Calculations on orthorhombic lanthanum yttriate with r²SCAN yield a lowest ω<sub>opt</sub>(Γ) (< 0 if imaginary) of 64.33 cm-1, an average high-frequency dielectric constant of 4.247 and a zero-frequency electronic refractive index (directional average) of 2.061.
Calculations on tetragonal Sc-Zr-Pd compound Sc<sub>4</sub>ZrPd [P4/mmm] with r²SCAN (remark: metallic, and in good metals electrons carry most of the heat) yield a B/G of 2.09, a P-wave velocity V<sub>P</sub> of 5.01 km/s, a transverse elastic wave velocity v<sub>t</sub> of 2.71 km/s, a v<sub>m</sub> of 3.02 km/s, a Debye temperature (Θ<sub>D</sub>) of 320 K and a minimum phonon thermal conductivity of 0.74 W/(m K).
With r²SCAN, we obtain for orthorhombic lead pyroantimonate [Ima2] (T/K = 300) a lattice thermal conductivity (κ<sub>l</sub>) along [100] of 1.8 W/(m K), a κ<sub>L</sub>,b of 1.6 W/(m K) and a lattice thermal conductivity κ<sub>l</sub> in the c direction of 1.6 W/(m K).
With r2SCAN+U, we obtain for rhombohedral magnesium niobium molybdenum oxide Mg<sub>2</sub>NbMoO<sub>6</sub> [R3] a root-mean-square displacement of oxygen along the c axis at 298 K of 0.077 Å and a 298 K rms displacement ⟨u_⊥c²⟩^(1/2) of oxygen atoms of 0.071 Å.
With r²SCAN, we obtain for the (C<sub>N</sub>–Hf<sub>Al</sub>) defect complex in wurtzite aluminium nitride [P6<sub>3</sub>mc] a ΔE relative to the closest pair (lowest found, q = 0, d = 3.08 Å) of -0.22 eV, a ΔE relative to the closest pair (lowest found, q = 0, d = 3.64 Å) of 0.38 eV and a ΔE relative to the closest pair (lowest found, q = 0, d = 4.37 Å) of 0.55 eV.
Calculations on Ni15O28 [P-1] with r2SCAN+U shifted to the HSE06 gap yield a RI at 589 nm (42° from the c axis) of 2.52, a principal refractive index at 589 nm (38° from a) of 3.28 and an index of refraction at 32° to the b-axis for a wavelength of 589 nm of 3.32.
Calculations on As<sub>Sn</sub> in half-Heusler hafnium nickel stannide with HSE06 (remark: further charges may be stable) yield a donor level (+/0) above E<sub>v</sub> of 0.45 eV and a donor level (+/0) below E<sub>c</sub> of 0.01 eV.
Calculations on YTaN2O [Fmm2] with GGA-PBEsol yield a lowest ω<sub>opt</sub>(Γ) (< 0 if imaginary) of -144.0 cm-1, an average high-frequency dielectric constant of 9.699 and a zero-frequency electronic refractive index (directional average) of 3.114.
With GGA-PBEsol, we obtain for Zn<sub>Ga</sub> in rhombohedral La-Pt-Cu-Ga compound LaPt<sub>4</sub>CuGa<sub>2</sub> [R-3m] (25% Zn-doped) a density of electronic states g(E) within roughly 0.4 eV on either side of the Fermi level of 0.430 states/eV per atom.
With Boltzmann equation in PET-MAD, on a structure that the potential relaxed and DFT didn't, we obtain for tetragonal LiYF<sub>4</sub> (lithium yttrium fluoride) [I4<sub>1</sub>/a] (temperature: 300, grain: 20) a mean phonon thermal conductivity κ<sub>ph</sub> at 300 K and 20 nm grain size from the Boltzmann transport equation with a machine-learned interatomic potential of 2.82 W/(m K).
Calculations on a substitutionally disordered alloy of Ca<sub>0.7</sub>Sr<sub>0.3</sub>Ni<sub>4</sub>O<sub>8</sub> [R-3m] with r2SCAN+U yield a V/N of 12.2 Å^3/atom.
Calculations on YIr2Ga2 [P4/nmm] with r²SCAN yield an imaginary dielectric function ε<sub>2</sub> (interband only) at 3 eV of 14 and an imaginary dielectric function ε<sub>2</sub> (interband only) at 5 eV of 6.7.
With r2SCAN+rVV10, we obtain for monoclinic titanium tin selenide TiSnSe<sub>4</sub> [P2/m] a titanium 3d occupation number per atom of 2.5, an occupied Ti 3d band centre relative to E<sub>F</sub> of -2.44 eV, a tin 5s occupation number per atom of 1.3, an occupied Sn 5s band centre relative to E<sub>F</sub> of -7.79 eV, a tin 5p occupation number per atom of 2.1 and a selenium 4p occupation number per atom of 4.5.
With r2SCAN+rVV10, we obtain for C12H20AuN3Se [P-1] an energy above hull (E<sub>hull</sub>) of 143 meV per atom, a crystal binding energy relative to isolated atoms of 4.40 eV per atom, a mass density of 2.27 g/cm³ and a formation energy E<sub>f</sub> calculated with spin–orbit coupling (SOC) of -0.074 eV per atom.
With r2SCAN+rVV10, we obtain for monoclinic C<sub>10</sub>H<sub>16</sub>Cl<sub>5</sub>Cu<sub>3</sub>N<sub>4</sub>Se<sub>2</sub> [C2/c] a carbon 2p occupation number per atom of 2.7, an occupied C 2p band center relative to the valence band maximum of -7.09 eV, a selenium 4p occupation number per atom of 3.9, an occupied Se 4p band center relative to the valence band maximum of -4.16 eV, a chlorine 3p occupation number per atom of 5.6 and an occupied Cl 3p band center relative to the valence band maximum of -4.15 eV.
With r²SCAN, we obtain for the B1 magnesium selenide (210) surface (top layer a half-occupied layer of MgSe, then MgSe) a mean of the two principal surface stresses (tension positive) of 0.9 N/m.
With r2SCAN+rVV10, we obtain for monoclinic Pt<sub>2</sub>TeSe<sub>4</sub> [Pm] a magnetic moment per atom of 0.00 μB per atom.
Calculations on Ag2HgSiSeS3 [Cm] with r²SCAN yield a bulk elastic modulus of 54 GPa.
With r²SCAN, we obtain for SrCrTcO6 [P312] a calculated VBM-to-CBM gap of the insulating spin channel of 2.26 eV.
Calculations on n-type conduction in orthorhombic Cu<sub>2</sub>MgSiSe<sub>2</sub>S<sub>2</sub> [Fmm2] with HSE06 + SOC yield an absolute Seebeck coefficient S(T = 900 K) at doping level N = 1e+18 cm⁻³ of -475 μV K⁻¹, an absolute Seebeck coefficient S(T = 900 K) at doping level N = 1e+19 cm⁻³ of -283 μV K⁻¹ and an absolute Seebeck coefficient S(T = 900 K) at doping level N = 1e+20 cm⁻³ of -146 μV K⁻¹.
Calculations on orthorhombic iridium boride Ir<sub>4</sub>B [Pmmn] with r²SCAN yield a mass density of 19.69 g/cm³, a decomposition energy (negative if stable) of 69 meV per atom, a crystal binding energy relative to isolated atoms of 6.99 eV per atom and a DOS at E<sub>F</sub> of 0.70 per eV per atom.
With r2SCAN+rVV10, we obtain for orthorhombic magnesium cadmium selenide MgCdSe<sub>2</sub> [Pmn2<sub>1</sub>] an average electron effective mass of 0.16 m_e.
Calculations on tetragonal LaNi<sub>2</sub>Si<sub>2</sub>O [I4/mmm] with r²SCAN yield a magnetic moment per atom of 0.00 μB per atom.
Calculations on trigonal cesium iron aluminum hydride CsFeAlH<sub>6</sub> [P312] with r²SCAN yield a V/N of 11.7 Å^3/atom.
With LDA, we obtain for hexagonal Ni-Au-In compound Ni<sub>3</sub>AuIn<sub>2</sub> [P6/mmm] a density of electronic states g(E) within roughly 0.2 eV on either side of the Fermi level of 0.765 states/eV per atom, an isotropic shear modulus μ (Hill approximation) of 48.55 GPa, an E<sub>VRH</sub> of 130.7 GPa, an elastic constant C<sub>11</sub> of 220.0 GPa, an elastic constant C<sub>12</sub> of 138.2 GPa and an elastic constant C<sub>13</sub> of 79.63 GPa.
Calculations on cubic Na-Pb compound NaPb<sub>3</sub> [Pm-3m] with r²SCAN yield a sodium electric field gradient (V<sub>zz</sub>) of 0.00 ×10²¹ V/m², a lead electric field gradient (V<sub>zz</sub>) of 10.1 ×10²¹ V/m² and an EFG asymmetry (Pb) of 0.00.
Calculations on PdPtCuIn [I-4m2] with r²SCAN yield a 4d-projected local density of states at the Fermi level per eV per palladium atom of 0.14, a 5d-projected local density of states at the Fermi level per eV per platinum atom of 0.15, a 3d-projected local density of states at the Fermi level per eV per copper atom of 0.11, a 5s-projected local density of states at the Fermi level per eV per indium atom of 0.061 and a 5p-projected local density of states at the Fermi level per eV per indium atom of 0.27.
Calculations on hexagonal Zr-Cu-Ag compound ZrCuAg [P-6m2] with r²SCAN yield a Re(ε) at 633 nm of -12 and an ε<sub>2</sub> at 633 nm of 32.
Calculations on monoclinic CdAl<sub>2</sub>Se<sub>2</sub>S<sub>2</sub> [C2] with HSE06 yield a calculated band gap of 3.34 eV.
With r²SCAN, we obtain for the orthorhombic barium copper silicide BaCu<sub>5</sub>Si<sub>3</sub> (130) surface [Cmcm] (remark: perhaps lowered by a distortion) a γ<sub>surf</sub> of 1.08 J/m².
Calculations on YBi2ScO6 [R3] with r²SCAN yield an elastic stiffness constant C<sub>11</sub> of 141 GPa, an elastic stiffness constant C<sub>12</sub> of 76.3 GPa, an elastic stiffness constant C<sub>13</sub> of 23.2 GPa, an elastic stiffness constant C<sub>33</sub> of 92.9 GPa, an elastic stiffness constant C<sub>44</sub> of 29.9 GPa and an elastic stiffness constant C<sub>14</sub> of 14.4 GPa.
Calculations on Mn2PtSe6 [C2/m] with r2SCAN+rVV10 yield an energy above hull (E<sub>hull</sub>) of 21 meV per atom, a crystal binding energy relative to isolated atoms of 3.83 eV per atom, a mass density of 6.51 g/cm³ and a formation energy E<sub>f</sub> calculated with spin–orbit coupling (SOC) of -0.580 eV per atom.